Simulation summary

At the r2SCAN+rVV10 with HSE06 band edges level, HfSeS on GaS (remark: this method failed a lab check: barrier for holes) shows a hole barrier from the lower sheet into the upper of -0.683 eV.